First-principles data

Y2Cu4GaAl3 (P-4m2) | r²SCAN | unscreened plasma energy of free electrons: 5.71 eV | least unscreened plasma energy over polarisations: 5.06 eV | lowest plasmon: 14.16 eV | plasmonic quality −ε1/ε2 at 633 nm: 1.2 | sunlight absorbed by an opaque piece: 34 % | daylight through a 10 nm film: 51 %
TaPt3Zn2 (P4/mmm) | r²SCAN | unscreened plasma energy of free electrons: 5.94 eV | least unscreened plasma energy over polarisations: 5.82 eV | lowest plasmon: 19.09 eV | plasmonic quality −ε1/ε2 at 633 nm: 0.25 | sunlight absorbed by an opaque piece: 37 % | daylight through a 10 nm film: 22 %
HfFeIr (Imma) | r²SCAN | unscreened plasma energy of free electrons: 3.84 eV | least unscreened plasma energy over polarisations: 3.22 eV | lowest plasmon: 16.52 eV | sunlight absorbed by an opaque piece: 42 % | daylight through a 10 nm film: 17 % | width of hyperbolic range: 0.00 eV
Ca3Cu7Ga2 (R-3m) | r²SCAN | unscreened plasma energy of free electrons: 3.80 eV | lowest plasmon: 11.87 eV | plasmonic quality −ε1/ε2 at 633 nm: 1.0 | sunlight absorbed by an opaque piece: 27 % | daylight through a 10 nm film: 35 % | width of hyperbolic range: 0.00 eV